First-principles data

We ran DFT (PBE) on Cu and found that its cell volume is 47.38 Å³ and its number of atoms in the cell is 4. When Ge3SiO8 [Cmmm, #65] is calculated with r²SCAN+rVV10, the unit cell volume is 215.0 Å³, the number of formula units Z is 2 and the volume per atom is 8.959 Å³.